DFT results

Within LDA (VWN), Y3Zn2Ga in P-3m1 is found to have a near-Fermi-level density of states (DOS, window half-width ≈ 0.2 eV) of 0.932 states/eV per atom.
Within r²SCAN, YbPd<sub>2</sub>As<sub>2</sub> in I4/mmm, tetragonal is found to have an As–As nearest-neighbor distance of 2.43 angstrom, a nearest-neighbour Pd–As distance of 2.52 angstrom and a nearest-neighbour Yb–As distance of 3.24 angstrom.
Y vacancy migration in perovskite YScO<sub>3</sub> (ion charge: 3, path: the easiest that leads in all three directions) was studied in r²SCAN on a learned potential's paths, where its migration energy for three-dimensional diffusion equals 3.48 eV.
Within PBEsol + SOC, Hf<sub>2</sub>Ni in I4/mcm, tetragonal is found to have a plasma energy ħω_p along a of 1.5 eV and a Drude plasma energy ħω_p in the c direction of 1.8 eV.
α-LaB<sub>3</sub>O<sub>6</sub> was studied in r²SCAN, where its nearest-neighbour B–O distance equals 1.33 angstrom and its nearest-neighbour La–O distance equals 2.42 angstrom.
Li<sub>4</sub>AgCl<sub>5</sub> in R3m, rhombohedral (at the lattice parameters of Li<sub>4</sub>AgBr<sub>5</sub>) was studied in PBEsol, where its static ε<sub>r</sub> equals 7.1.
Within r²SCAN+rVV10, SrYAuTe<sub>2</sub>Se in Cmcm, orthorhombic is found to have a splitting of the top two valence bands of 0.08 eV.
Within r²SCAN+rVV10, CsBr(110)/Cs<sub>2</sub>O(0001) is found to have a W<sub>sep</sub> of 0.187 J m-2, a minimum distance across the interface d<sub>min</sub> of 3.77 angstrom and an interface dipole barrier of -0.0434 eV.
CoRhIr6 in P4/mmm was studied in r²SCAN, where its calculated E<sub>g</sub> equals 0.00 eV.
Cs<sub>2</sub>WS<sub>4</sub> in Pnma, orthorhombic was studied in HSE06, where its calculated E<sub>g</sub> equals 3.00 eV.
A Ga vacancy in Ga<sub>4</sub>Sb<sub>3</sub>As in I-42m, tetragonal (in the growth regime where the defect forms most readily) was studied in r²SCAN+rVV10 with HSE06 band edges (remark: further charges may be stable), where its E<sub>form</sub> (E<sub>F</sub> at midgap) equals 1.81 eV.
Within r²SCAN, RbCaH<sub>3</sub> in Pm-3m, cubic is found to have a rubidium 4p occupation number per atom of 6.0, a centroid of the occupied Rb 4p PDOS (E<sub>VBM</sub> = 0) of -9.69 eV, a hydrogen 1s occupation number per atom of 1.6 and a centroid of the occupied H 1s PDOS (E<sub>VBM</sub> = 0) of -0.40 eV.
Ni3N in P6322 was studied in anisotropic Eliashberg theory in r²SCAN, where its superconducting transition temperature from anisotropic Eliashberg theory in r2SCAN, including any correction for spin-orbit coupling equals 0.0 K.
Ba<sub>6</sub>CoSc<sub>2</sub>Ta<sub>3</sub>O<sub>18</sub> in P-6m2, hexagonal was studied in r²SCAN+rVV10, where its magnetic moment per atom equals 0.00 μB per atom.
Within r²SCAN, Ti<sub>2</sub>Ni<sub>2</sub>IrPdAl<sub>2</sub> in P-4m2, tetragonal is found to have a bulk resistivity times mean free path along the axis where the product is largest of 28.0 ×10⁻¹⁶ Ω m².
Within r²SCAN with HSE06 band edges, a N-on-Al antisite in 3C-AlN (in the growth regime where the defect forms most readily) is found to have an E<sub>form</sub> (E<sub>F</sub> at midgap) of 9.09 eV.
AgMg<sub>2</sub>AlSe<sub>4</sub> in I-42m, tetragonal was studied in PBEsol, where its volume per atom equals 25.1 A^3/atom.
Within r²SCAN, CaFeOSe in Cmc2<sub>1</sub>, orthorhombic is found to have an electric field gradient V<sub>zz</sub> at O of 2.65 ×10²¹ V/m², a η<sub>Q</sub>(O) of 0.48, a magnitude of the O quadrupole coupling constant of 1.64 MHz, a highest nuclear quadrupole resonance frequency of oxygen of 0.472 MHz, an electric field gradient V<sub>zz</sub> at Se of -3.84 ×10²¹ V/m² and a η<sub>Q</sub>(Se) of 0.14.
tetragonal YC<sub>2</sub> in I4/mmm, tetragonal (uniaxial ε_[110] = +2%, ε<sub>⊥</sub> = 0) was studied in CHGNet 0.3.0 (machine-learned potential), where its strain-induced change in total energy equals 2.633 meV atom⁻¹ and its uniaxial stress σ (positive in tension) equals 2.619 GPa.
SrCaSiS4 in Ama2 was studied in r²SCAN, where its nearest-neighbour Si–S distance equals 2.13 angstrom, its nearest-neighbour Ca–S distance equals 2.68 angstrom and its nearest-neighbour Sr–S distance equals 2.93 angstrom.
K2ZrI6 in R-3 was studied in r²SCAN shifted to the HSE06 gap + SOC, where its refractive index in the long-wavelength limit equals 2.13, its high-frequency dielectric constant equals 4.55, its index of refraction n for 589 nm light equals 2.37, its Δn(λ → ∞) equals 0.023, its optical birefringence at 589 nm equals 0.073 and its direct absorption onset at α = 1 μm⁻¹ equals 2.49 eV.
C9H7NS in P212121 was studied in r²SCAN+rVV10, where its mean C Bader volume equals 11.0 Å^3, its mean H Bader volume equals 6.3 Å^3, its mean N Bader volume equals 15.7 Å^3 and its mean S Bader volume equals 24.7 Å^3.
CoNi<sub>4</sub>Ga<sub>5</sub> in P4/mmm, tetragonal was studied in r²SCAN, where its normalized volume derivative of the magnetic moment, (V/M)(dM/dV) equals 2.02 and its bulk modulus (K) equals 177 GPa.
Within r²SCAN, CoBe<sub>5</sub> in F-43m, cubic is found to have a density of electronic states at ε<sub>F</sub> of 0.42 per eV per atom.
Ca<sub>2</sub>Au<sub>3</sub>Sn in Fmmm, orthorhombic was studied in r²SCAN, where its D(E<sub>F</sub>) with spin-orbit interaction equals 0.30 per eV per atom.
Within HSE06, Ga-site Nb in non-crystalline O<sub>0.6</sub>Ga<sub>0.4</sub> (remark: this method missed its lab check; a learned potential made the glass; only 2 of 6 sites gave a value) is found to have a trap level σ over sites (vertical transition -1 → 0, energies from E<sub>v</sub>) of 0.60 eV.
Within r²SCAN+U, Na<sub>2</sub>MgCrO<sub>4</sub> in Pc, monoclinic is found to have a heat of formation of -2.23 eV/atom.
LuYCr<sub>2</sub>O<sub>8</sub> in F222, orthorhombic was studied in r²SCAN+U, where its electron mass parallel to the a-axis equals 2.4 m0, its electron effective mass along b equals 5.9 m0 and its electron effective mass along c equals 6.2 m0.
Within r²SCAN, MgAlB<sub>4</sub> in Immm, orthorhombic is found to have an electric field gradient V<sub>zz</sub> at Mg of -0.35 ×10²¹ V/m², a η<sub>Q</sub>(Mg) of 0.75, a magnitude of the Mg quadrupole coupling constant of 1.68 MHz, a highest nuclear quadrupole resonance frequency of magnesium of 0.463 MHz, an electric field gradient V<sub>zz</sub> at Al of 0.56 ×10²¹ V/m² and a η<sub>Q</sub>(Al) of 0.87.
Within PBEsol, HfZr2Rh6Ga3 in Immm (at 2.5 GPa) (remark: without LO-TO splitting) is found to have a top zone-centre optical mode of 231 cm⁻¹.
Within r²SCAN+rVV10 with HSE06 band edges, a C vacancy in C<sub>6</sub>H<sub>5</sub>Cl<sub>2</sub>NaO<sub>4</sub>S in P2<sub>1</sub>/c, monoclinic (defect on 4e at 0.42, 0.07, 0.75, at the chemical potentials of the phases the host would decompose to) (remark: further charges may be stable) is found to have a formation energy at the VBM for charge state +1 of 0.24 eV and a formation energy at the VBM for charge state 0 of 0.62 eV.
Within AM05, Pd<sub>4</sub>ZnCuAl<sub>2</sub> in Cmmm, orthorhombic is found to have a heat of formation of -0.67 eV/atom.